At the r2SCAN+rVV10 level, CsIrTe2 in R-3m shows a bulk modulus of 53 GPa.